DFT results

| compound | space group | theory | remark | result |
|---|---|---|---|---|
| CoGePdSi | Pm, monoclinic | PBE | - | cell volume 113.2 Å³; number of formula units Z 2; volume per atom 14.14 Å³ |
| O<sub>6</sub>PdTa<sub>2</sub> | P-42<sub>1</sub>m, tetragonal | SevenNet-0 (machine-learned potential) | - | volume of the unit cell (Z = 2) 221.7 Å³ |
| double perovskite O<sub>6</sub>SbSr<sub>2</sub>Y | - | r²SCAN | - | unit cell volume 281.2 Å³; number of atoms in the cell 20 |
| AlB<sub>2</sub>BiO<sub>6</sub> | R-3, rhombohedral | r²SCAN | - | unit cell volume (hexagonal axes) 305.7 Å³; number of atoms in the cell 30 |
| cubic SZn | - | PBE+D3(BJ) | - | unit cell volume (8 atoms) 159.4 Å³ |
| MnN<sub>2</sub>Si | R-3m, rhombohedral | PBEsol | not the ground state | volume of the unit cell (hexagonal axes, Z = 3) 116.2 Å³ |
| C<sub>2</sub>HfZr | P4/mmm, tetragonal | r²SCAN+SOC | - | unit cell volume 51.06 Å³; number of formula units Z 1; volume per atom 12.76 Å³ |
| Hg<sub>2</sub>Sr | Imma, orthorhombic | r²SCAN | - | cell volume V 341.5 Å³; number of formula units Z 4 |